Q: What does G0W0 from r2SCAN give for Ga1 In1 Se3 (P6_1)?
A: The electron energy at the onset of rapid impact ionization from G0W0 is 5.77 eV, the calculated G0W0 quasiparticle gap used in the ionisation rate calculation is 2.61 eV, the G0W0 onset of fast hole-initiated impact ionisation is 3.8 eV and the G0W0 electron lifetime at 15 eV above the CBM is 0.58 fs.